Task: estimate the r2SCAN result for Mo3Nb4Ti (Im-3m).
Answer: unit cell volume 269.0 Å³, number of atoms in the cell 16 and volume per atom 16.81 Å³

Task: estimate the PET-MAD-S 1.6 (machine-learned potential) result for CuLuSe2 (R-3m).
Answer: unit cell volume (hexagonal axes, 12 atoms) 327.1 Å³

Task: estimate the r²SCAN+D4 result for LaI3 (lanthanum(III) iodide) (Cmcm).
Answer: unit cell volume (16 atoms) 639.8 Å³

Q: What does r2SCAN give for NaGaSiO4 (I-4)?
A: The unit cell volume (14 atoms) is 188.5 Å³ and the volume per atom is 13.46 Å³.

Task: estimate the r2SCAN result for S6Ta2W (C2/m).
Answer: unit cell volume (18 atoms) 360.7 Å³

Q: What does r2SCAN give for AuKSn (P63/mmc)?
A: The unit cell volume is 194.1 Å³ and the number of formula units Z is 2.

Q: What does PBEsol give for AuNbRh (I4mm)?
A: The unit cell volume (6 atoms) is 96.30 Å³ and the volume per atom is 16.05 Å³.

Task: estimate the rev-vdW-DF2 result for MoTe4Ti (P2/m).
Answer: unit cell volume (Z = 1) 153.1 Å³

Task: estimate the Stillinger-Weber (force field) result for STe2Zn3 (Cm).
Answer: unit cell volume 610.9 Å³ and number of atoms in the cell 24

Task: estimate the AFQMC result for MgTe (Fm-3m).
Answer: unit cell volume 208.0 Å³, number of atoms in the cell 8 and volume per atom 26.00 Å³

Q: What does r²SCAN+rVV10 give for rhombohedral ZnIn2S4 (R3m)?
A: The unit cell volume (hexagonal axes) is 476.9 Å³, the number of formula units Z is 3 and the volume per atom is 22.71 Å³.

Task: estimate the r2SCAN result for Cs2O6PaU (Fm-3m).
Answer: unit cell volume (40 atoms) 684.8 Å³ and volume per atom 17.12 Å³

Task: estimate the PBEsol result for B2BaGe2O8 (P-3c1).
Answer: unit cell volume 338.5 Å³ and number of atoms in the cell 26

Task: estimate the r2SCAN result for Na2Li3SbO5 (Cm).
Answer: unit cell volume 243.2 Å³ and number of atoms in the cell 22

Q: What does PBE give for CrB2 (R-3m)?
A: The unit cell volume (hexagonal axes, 18 atoms) is 141.1 Å³.

Q: What does r²SCAN+SOC give for BaCaHgSb2 (Cmc21)?
A: The unit cell volume is 661.9 Å³ and the number of formula units Z is 4.